Simulation summary

Fm-3m Pt(111) on R-3m Bi3Se4(0001), fit 2; r2SCAN+rVV10; interface separation energy: 2.24 J m⁻²; shortest nearest-neighbour distance across the interface: 2.43 angstrom; contact potential difference Φ(Pt) − Φ(Bi$_{3}$Se$_{4}$): 0.996 eV
monoclinic ordered AlSi$_{0.25}$Ge$_{0.75}$P [Cm]; HSE06; reciprocal of the direction-averaged inverse hole effective mass: 0.228 m0; G$_{VRH}$: 52.55 GPa; aggregate Young's modulus Y (VRH): 130.8 GPa; highest zone-center phonon frequency of the computed cell: 446.5 cm⁻¹; enthalpy of mixing ΔH$_{mix}$ from the R3m end members AlSiP and AlGeP: 8.314 meV atom⁻¹; polycrystalline Poisson's ratio ν (Hill average): 0.244
tetragonal Cs$_{2}$H$_{3}$Rb [I4/mmm]; r2SCAN+rVV10; basal-plane hole effective mass: 0.76 m0; hole effective mass along the c axis: 1.3 m0
trigonal Ca$_{9}$O$_{2}$Sn$_{3}$ [P$\bar{3}$m1]; r2SCAN; bulk-to-shear modulus ratio: 1.13; longitudinal sound velocity: 5.45 km s⁻¹; shear-wave speed c$_{s}$: 3.47 km s⁻¹; mean sound velocity v$_{m}$: 3.82 km s⁻¹; Debye temp.: 389 K; minimum lattice thermal conductivity κ$_{min}$: 0.81 W m⁻¹ K⁻¹
Li2BaSiO4 [I-42m]; rigid-ion Morse (force field); G$_{VRH}$: 36.67 GPa; aggregate Young's modulus Y (VRH): 95.69 GPa; elastic constant C$_{11}$: 134.8 GPa; elastic constant C$_{12}$: 82.08 GPa; elastic constant C$_{13}$: 44.55 GPa; elastic constant C$_{33}$: 129.3 GPa
CaPd2Zn3 [Cmcm]; r2SCAN; unscreened intraband plasma energy: 4.24 eV; lowest bare plasma energy over all polarisations: 2.90 eV; lowest bulk plasmon energy: 8.87 eV; −Re(ε)/Im(ε) at a wavelength of 633 nm: 0.64; solar energy absorption of an opaque layer: 32 %; daylight transmission at 10 nm thickness: 36 %
tetragonal Cu$_{3}$HgPd$_{2}$ [P4/mmm]; WC; near-Fermi-level density of states (DOS, window half-width ≈ 0.2 eV): 0.292 states/eV per atom
hexagonal B$_{5}$Ca$_{3}$La$_{3}$O$_{15}$ [P6$_{3}$mc]; r2SCAN; conduction-band density-of-states effective mass: 37 m0; electron effective density of states (Nc) at 300 K: 5.5e+21 cm⁻³; gap to the next-higher conduction band: 0.00 eV; hole effective mass m$_{p}$*: 1.9 m0; valence band DOS mass: 1.7 m0; effective valence band density of states (300 K): 5.6e+19 cm⁻³
orthorhombic BeHg$_{2}$Te$_{3}$ [Imm2], light: lamp, lifetime: 1, gap: HSE06, bands: semilocal; AMSET (on r2SCAN's bands); electron mobility (μ$_{e}$) of the cell's absorber: 1121.0 cm2/V·s; μ$_{p}$ in the cell: 132.8 cm2/V·s
As2SeS2 [P21/c], Ge on As's site, site 4e at 0.29 0.67 0.98; DD-RSH-CAM; (+1/0) CTL above the VBM: 0.55 eV; (+1/0) CTL below the CBM: 1.40 eV; (0/-1) CTL above the VBM: 0.92 eV; (0/-1) CTL below the CBM: 1.04 eV
cubic Pt$_{3}$O$_{4}$ (platinum(II,IV) oxide) [Pm$\bar{3}$n]; r2SCAN; one-dimensional r.m.s. amplitude of vibration of platinum atoms at 298 K: 0.057 angstrom; one-dimensional r.m.s. amplitude of vibration of oxygen atoms at 298 K: 0.093 angstrom
MgSeO4 [Cmcm], Mg vacancy; r2SCAN with HSE06 band edges; zero-phonon energy for electron capture at a centre of charge -1: 2.84 eV; reorganisation energy λ for electron capture by a centre of charge -1: 1.27 eV; average phonon energy for electron capture in charge state -1: 82 meV; Huang–Rhys factor (lower bound) for electron capture in the -1 charge state: 15.5; classical barrier for electron capture by multiphonon emission at a center of charge -1: 0.48 eV; peak photon energy emitted if electron capture by the -1 charge state is radiative: 1.57 eV